Calculated properties

Q: What does GGA-PBE give for monoclinic Cr₂VTe₄ [C2/m]?
A: The largest local moment is 2.80 μB, the saturation magnetic polarisation Js is 0.22 T, the abs(P(EF)) is 55 % and the ferromagnetic stabilization energy relative to the lowest competing magnetic order is -13 meV per magnetic atom.

Q: What does r2SCAN+rVV10 give for NaAgO [I4/mmm]?
A: The ΔHf is -0.90 eV/atom.

Task: estimate the r²SCAN result for tetragonal Ba₄GeNI [I4mm].
Answer: atomic volume 35.8 Å³/atom

Task: estimate the r2SCAN+rVV10 result for trigonal Y₂Tl₂C [P3̄m1].
Answer: ΔHf -0.46 eV/atom